When tetragonal Sr2Ni3CuSb4 (strontium nickel copper antimonide) (P-4m2) is calculated with r2SCAN, the unscreened plasma energy of the conduction electrons is 4.03 eV, the minimum Drude plasma frequency over polarization directions is 3.31 eV, the energy of the lowest-lying plasmon is 14.16 eV, the localised surface plasmon Q factor (−ε1/ε2) for 633 nm light is 0.17, the solar-weighted absorptance of an optically thick sample is 46 % and the visible transmittance T_vis at a film thickness of 10 nm is 51 %. We ran r2SCAN on tetragonal Sc-Zr-In-Al compound ScZrInAl (P4mm) and found that its unscreened plasma energy of the conduction electrons is 3.81 eV, its minimum Drude plasma frequency over polarization directions is 2.59 eV, its energy of the lowest-lying plasmon is 14.26 eV, its solar-weighted absorptance of an optically thick sample is 46 %, its visible transmittance T_vis at a film thickness of 10 nm is 27 % and its hyperbolic window width is 0.00 eV. When tetragonal Sr-Ti-Nb-Ir compound SrTiNbIr2 (I-4m2) is calculated with r2SCAN, the principal EFG component Vzz at the Sr site is 4.73 ×10²¹ V/m², the Sr quadrupolar asymmetry parameter ηQ is 0.00, the magnitude of the Sr quadrupole coupling constant is 34.9 MHz, the frequency of the uppermost Sr NQR line is 5.82 MHz, the principal EFG component Vzz at the Ti site is 5.28 ×10²¹ V/m² and the Ti quadrupolar asymmetry parameter ηQ is 0.00. We ran r2SCAN on cubic Ba-In-Sn compound BaInSn4 (F-43m) and found that its electronic density of states N(EF) with SO coupling is 0.46 per eV per atom. We ran r²SCAN+rVV10 on tetragonal AcSeI (P4/nmm) and found that its enthalpy of formation is -2.09 eV/atom. When cubic Nb-Ru-Ga compound NbRu2Ga (Fm-3m) (lattice fixed to that of VRu2Ga) is calculated with HSE06, the lowest optical phonon frequency at Γ (imaginary shown as negative) is 239.9 cm^-1. When Au(001)/WC-terminated ζ-Fe2N-structured W2C(110) is calculated with r²SCAN+rVV10, the ideal work of separation is 2.87 J m⁻², the Wad (capped at 2γ_metal) is 2.79 J m⁻², the equilibrium wetting angle θeq is 0 ° and the interfacial distance is 1.61 angstrom. When calcium ferrite-type strontium indium oxide is calculated with r2SCAN (remark: without LO-TO splitting), the maximum zone-center phonon frequency (no LO-TO splitting) is 604 cm^-1. When orthorhombic trisilver phosphate (Ag3PO4) (Pmn2_1) is calculated with r2SCAN, the bulk modulus B0 is 74 GPa. When the Se self-interstitial (Se_i) in rhombohedral ordered ZnTe0.25Se0.75 (R3m) (under the most favorable growth conditions for the defect) is calculated with r²SCAN+rVV10 with HSE06 band edges (remark: further charges may be stable), the formation energy with the Fermi level at midgap is 2.72 eV. When tetragonal Y-Sc-Cu compound Y2ScCu (P4mm) is calculated with r2SCAN, the Fermi-level DOS projected onto Y 4d orbitals (per eV per Y atom) is 1.06, the Fermi-level DOS projected onto Sc 3d orbitals (per eV per Sc atom) is 0.83 and the Fermi-level DOS projected onto Cu 3d orbitals (per eV per Cu atom) is 0.11. When tetragonal RbIn4I5 (rubidium indium iodide) (I4/m) (biaxial ε∥ = +0.75%, (001) plane) is calculated with PBE0+SOC, the computed bandgap energy is 3.04 eV. We ran r2SCAN on the tetragonal Mg-Hf-Pt compound MgHf2Pt2(310) surface (P4/mbm) and found that its surface energy σ is 1.78 J m⁻². We ran optB88-vdW on trigonal LaCuS2 (lanthanum copper sulfide) (P3m1) (applied [0001]–[1-100] shear of +2.25%) and found that its lowest optical phonon frequency at Γ (imaginary shown as negative) is 48.53 cm^-1. We ran EAM (force field) on ZrNiAgAl (P-3m1) and found that its arithmetic mean of the Voigt and Reuss shear moduli is 10.50 GPa, its Young's modulus (Voigt–Reuss–Hill average) is 30.33 GPa, its elastic modulus C11 is 98.85 GPa, its elastic modulus C12 is 95.48 GPa, its elastic modulus C13 is 70.75 GPa and its elastic modulus C33 is 153.2 GPa. We ran LDA on a (110) slab of tetragonal Fe4Al3Si (iron aluminum silicide) (P4/mmm) (film 9.9 angstroms in thickness) and found that its density of states N(E) averaged over approximately EF ± 0.2 eV is 0.993 states/eV per atom, its spin polarization near EF is -43.66 % and its maximum site-projected spin moment is 1.819 μ_B. When orthorhombic lithium orthogermanate (Li4GeO4) (Cmcm) is calculated with r2SCAN, the root-mean-square displacement of lithium atoms along a at 298 K is 0.101 angstrom, the rms displacement of Li along the b axis at 298 K is 0.100 angstrom, the √⟨u_c²⟩ of Li at 298 K is 0.103 angstrom, the root-mean-square displacement of germanium atoms along a at 298 K is 0.062 angstrom, the rms displacement of Ge along the b axis at 298 K is 0.066 angstrom and the √⟨u_c²⟩ of Ge at 298 K is 0.064 angstrom. When monoclinic Ti-Fe-Co compound Ti8FeCo2 (C2/m) is calculated with r2SCAN, the free-carrier plasma frequency is 2.35 eV, the vF,rms is 2.33 ×10⁵ m/s, the λ × ρ0 is 22.3 ×10⁻¹⁶ Ω m², the ħω_p,min is 1.89 eV, the plasma frequency along the direction where it is highest is 3.02 eV and the resistivity scaling figure of merit ρλ for the best axis is 13.5 ×10⁻¹⁶ Ω m². When trigonal SiBCP (P3m1) is calculated with r2SCAN, the total magnetic moment per atom is 0.00 Bohr magnetons per atom. When rhombohedral Zr-Pd compound Zr3Pd4 (R-3) is calculated with r2SCAN, the pressure derivative of the highest mode frequency is 3.0 cm-1/GPa, the −∂ln ν/∂ln V for the topmost phonon mode is 2.38, the minimum phonon Gruneisen parameter with a low-frequency cutoff of 50 cm-1 is 1.3 and the bulk modulus (K) is 156 GPa. We ran r²SCAN+U+rVV10 on triclinic V2MoO7 (vanadium molybdenum oxide) (P-1) and found that its mean atomic volume is 13.7 Å³/atom. When cubic BaPd3Rh4O12 (barium palladium rhodium oxide) (Im-3) is calculated with HSE06, the computed bandgap Eg for a single spin orientation is 1.99 eV. We ran r2SCAN on a neutral vacancy on the Ga sublattice (V_Ga) in rhombohedral ordered In0.5Ga0.5F3 (R-3) (gallium-rich environment) and found that its E_f is 14.79 eV. We ran r2SCAN on tetragonal CaCuSi3 (calcium copper silicide) (I4mm) and found that its Fermi-level DOS projected onto Ca 3d orbitals (per eV per Ca atom) is 0.10, its Fermi-level DOS projected onto Cu 3d orbitals (per eV per Cu atom) is 0.045 and its Fermi-level DOS projected onto Si 3p orbitals (per eV per Si atom) is 0.17.